DFT results

Calculations on CoNiSn (space group #194) with DFT-r2SCAN yield a unit cell volume (Z = 2) of 82.92 Å³.
Calculations on copper gallium ditelluride (space group #21) with r²SCAN+rVV10 yield a unit cell volume of 645.6 Å³ and a number of formula units Z of 6.
Calculations on TaW$_{2}$Mo (space group #47) with DFT-r2SCAN yield a unit cell volume (4 atoms) of 65.00 Å³ and a volume per atom of 16.25 Å³.
With DFT-r2SCAN, we obtain for Au$_{5}$Ag (space group #10) a unit cell volume (Z = 1) of 104.9 Å³.
Calculations on Mn$_{2}$Pt$_{3}$Ni$_{3}$ (space group #8) with DFT-PBEsol (remark: not the ground state) yield a unit cell volume of 204.8 Å³ and a number of formula units Z of 2.
Calculations on TlPbF$_{3}$ (space group #160) with r²SCAN+rVV10 yield a unit cell volume (hexagonal axes) of 302.7 Å³ and a number of atoms in the cell of 15.
With DFT-PBE, we obtain for MgZnO2 (space group P4/mmm) a unit cell volume of 39.65 Å³ and a number of formula units Z of 1.
With r²SCANh, we obtain for KCuZnTe2 (space group I-4m2) a unit cell volume (10 atoms) of 273.7 Å³.